GGA-PBEsol gives PbCs2O2 (space group P-1) a unit-cell volume (20 atoms) of 557.8 Å³.

HSE06+D3(BJ) gives NbSSe (space group R3m) a unit-cell volume (hexagonal axes) of 345.7 Å³ and a number of atoms in the cell of 18.

LDA gives Ru (space group Fm-3m) a unit-cell volume of 52.71 Å³, a number of atoms in the cell of 4 and a volume per atom of 13.18 Å³.

r²SCAN gives Ga8Cu9Sr2 (space group R-3m) a unit-cell volume (hexagonal axes, Z = 3) of 883.5 Å³ and a volume per atom of 15.50 Å³.

r2SCAN+D3(BJ) predicts that Ga7InTe2Se6 (space group P3m1) has a unit-cell volume of 424.4 Å³ and a number of formula units Z of 1.

LDA predicts that Heusler Ni2SnMg has a unit-cell volume of 217.4 Å³, a number of atoms in the cell of 16 and a volume per atom of 13.59 Å³.

GGA-PBEsol gives HgSb2Se2Cl2 (space group C2/m) a unit-cell volume of 382.3 Å³ and a number of atoms in the cell of 14.

PET-OMAD-S (machine-learned potential) gives SrCaTe2 (space group R-3m) a unit-cell volume (hexagonal axes) of 402.5 Å³ and a number of formula units Z of 3.

HSEsol predicts that Cd4O2TeSe (space group I-4) has a unit-cell volume (16 atoms) of 353.5 Å³.

GFN1-xTB (tight binding) predicts that 3C-carborundum has a unit-cell volume of 90.16 Å³, a number of atoms in the cell of 8 and a volume per atom of 11.27 Å³.

SevenNet-0 (machine-learned potential) gives Pt2Rh3Ca2B4 (space group Fmmm) a unit-cell volume (44 atoms) of 629.6 Å³ and a volume per atom of 14.31 Å³.

optB88-vdW gives GaAuSe2 (space group P3m1) a unit-cell volume of 106.3 Å³ and a number of atoms in the cell of 4.

r²SCAN predicts that Ga2BaB2Se7 (space group R32) has a unit-cell volume (hexagonal axes) of 1183 Å³ and a number of atoms in the cell of 36.

BEEF-vdW predicts that InFBrI (space group R3m) has a unit-cell volume (hexagonal axes, Z = 3) of 332.1 Å³.

r²SCAN gives DyFe5P3 (space group Pnma) a unit-cell volume of 477.4 Å³, a number of formula units Z of 4 and a volume per atom of 13.26 Å³.

GGA-PBEsol gives ordered Rb0.5Li0.5F (space group C2/c) a unit-cell volume (32 atoms) of 497.3 Å³ and a volume per atom of 15.54 Å³.